{"formula": "Cu2O (red copper oxide)", "sg": "No. 224", "case": "complex of magnesium incorporated on the copper sublattice and magnesium incorporated on the copper sublattice", "xc": "r²SCAN", "remark": "the host may rearrange around Mg_Cu–Mg_Cu(0)", "transition level ε(2+/0) measured from the VBM [eV]": -0.17}
{"formula": "AgBi2Se3Cl", "sg": "P21/m", "case": "Se vacancy, site 2e at 0.69 0.25 0.59", "xc": "HSE", "remark": "further charges may be stable", "transition level ε(2+/0) measured from the VBM [eV]": 0.69, "transition level ε(2+/0) measured down from the CBM [eV]": 0.41}
{"formula": "half-Heusler TiPtGe", "sg": "F-43m", "case": "interstitial H", "xc": "DD-RSH-CAM", "transition level ε(+/-) measured from the VBM [eV]": 0.78, "transition level ε(+/-) measured down from the CBM [eV]": 0.62}
{"formula": "Cu4Zr7S16", "sg": "No. 160", "case": "zirconium self-interstitial", "xc": "r²SCAN with HSE06 band edges", "transition level ε(+/0) measured from the VBM [eV]": 1.08, "transition level ε(+/0) measured down from the CBM [eV]": 0.01}